Within r2SCAN+rVV10, harmonic, 2H-WSe2 (P63/mmc) is found to have an edge wavenumber ratio ν_high/ν_low for the first gap in the r2SCAN lattice vibration spectrum (1 in the absence of a gap) of 1.26, a r2SCAN ZPE of 35.3 meV per atom and a vibrational entropy S_vib at 298 K (r2SCAN) of 91.5 J/(mol K). In the lab, it shows a standard entropy of 89.9 J/(mol K) (powder, 298.15 K, heat capacity extrapolated from 60 K to 0 K, uncertain, heat capacity integration).
Within r2SCAN, harmonic, KCdP (No. 187) (element: K) is found to have an edge wavenumber ratio ν_high/ν_low for the first gap in the r2SCAN lattice vibration spectrum (1 in the absence of a gap) of 1.61, a r2SCAN ZPE of 26.2 meV per atom, a vibrational entropy S_vib at 298 K (r2SCAN) of 120.0 J/(mol K), a potassium phonon band centre ωav (r2SCAN) of 102 cm-1, a mean force constant of K (r2SCAN) of 25 N/m and an RMS displacement of K along one axis at 0 K (r2SCAN) of 0.0671 Å.
Within r2SCAN, harmonic, Sc3IF8 (No. 123) is found to have an edge wavenumber ratio ν_high/ν_low for the first gap in the r2SCAN lattice vibration spectrum (1 in the absence of a gap) of 1, a r2SCAN ZPE of 47.6 meV per atom and a vibrational entropy S_vib at 298 K (r2SCAN) of 332 J/(mol K).
Within r2SCAN, harmonic, NbSiSb (No. 129) (element: Sb) is found to have an edge wavenumber ratio ν_high/ν_low for the first gap in the r2SCAN lattice vibration spectrum (1 in the absence of a gap) of 1, a r2SCAN ZPE of 41.1 meV per atom, a vibrational entropy S_vib at 298 K (r2SCAN) of 80.1 J/(mol K), a harmonic phonon specific heat Cph at 298 K using the r2SCAN functional of 67.5 J/(mol K), an antimony phonon band centre ωav (r2SCAN) of 147 cm-1 and an RMS displacement of Sb along one axis at 298 K (r2SCAN) of 0.062 Å.